Calculated properties

According to r2SCAN+rVV10, the MgGeAs2(110) (I-42d)/ZnGeAs2(110) (I-42d) interface (remark: not checked against measurements) has a valence band offset of the film with respect to the substrate of -0.38 eV and a conduction band offset of the film with respect to the substrate of 0.24 eV.